Simulation summary

crystal  space group  case  functional  result
WCo3Ni4  I4/mmm  -  r2SCAN + spin-orbit coupling  spin-only magnetisation 0.84 T
tetragonal SrMg₂Fe₂Cu₂P₄  I4mm  double counting: fixed, bands: pbesol, kelvin: 600  PBEsol+DMFT at 600 K with a fixed double counting, paramagnetic  paramagnetic DMFT band gap 0.0 eV; m*/m_band (DMFT) 1.17; Sommerfeld coefficient γ per formula unit from DMFT 9.3 mJ/(mol K²); maximum persistent local moment μ_loc (one Cartesian component, paramagnetic DMFT) 0.15 μB; maximum DMFT instantaneous local moment √⟨m_z²⟩ 1.67 μB